{"compound": "monoclinic HfZr2GeO8", "space_group": "Cm", "method": "SevenNet-0 (machine-learned potential)", "unit cell volume (24 atoms) [Å³]": 330.8}